r2SCAN+rVV10 with HSE06 band edges gives F-43m GaAs(110) on Pm-3m Ca3PN(110) a valence band offset of the film with respect to the substrate of -0.59 eV and a conduction band offset of the film with respect to the substrate of -0.90 eV.
r²SCAN predicts that MnRh4CuAl2 [P4/mmm] has a maximum integrated spin magnetization within an atomic sphere of 3.77 Bohr magnetons.
r2SCAN+rVV10 gives HoKTe2 [#166] a rigidity modulus of 21 GPa and an E-modulus of 52 GPa.
HSE06, as a correction to r2SCAN+rVV10 predicts that the (010) surface of CsLaZnTe3 [Cmcm] has a surface HSE06 ionisation potential (IP) of 3.49 eV and a depth of the HSE06 conduction band edge below the vacuum level at the most stable surface of 1.37 eV.
MS-B86bl gives SnFe2Zr [#225] a directionally averaged hole effective mass (harmonic mean) of 0.403 m_0.
r²SCAN gives WSnNaCs4O3F9 [#160] a self-trapping energy of the electron polaron of 1.70 eV, an energy of the self-trapped electron level below the conduction band edge of 3.78 eV and an electron self-trapping energy at a metal or metalloid site of 1.70 eV.
r2SCAN with HSE06 band edges gives a Zn interstitial in Zn3CdSe4 [#215] (in the growth that favours it most) (remark: further charges may be stable) an energy of formation for net charge +2 with the electron chemical potential at the VBM of -0.86 eV, an energy of formation for net charge +1 with the electron chemical potential at the VBM of 1.16 eV and an energy of formation for net charge 0 with the electron chemical potential at the VBM of 3.24 eV.
PBEsol+DMFT predicts that GaNi2Y2 [#71] has a long-time d-shell moment in the paramagnet (maximum over sites) of 0.052 Bohr magnetons, a highest instantaneous on-site magnetic moment of the d electrons of 1.008 Bohr magnetons and a m*/m_band of 1.147.